Calculated properties

formula & symmetry & theory & result \\
\hline
RaSrSTe & R3m, #160 & r2SCAN+rVV10 & volume of the conventional unit cell (hexagonal axes, Z = 3) 434.6 Å³ \\
SnGeS4 & P2/m, #10 & PET-OMat-S+D3(BJ) (machine-learned potential) & unit-cell volume 128.4 Å³; number of formula units Z 1 \\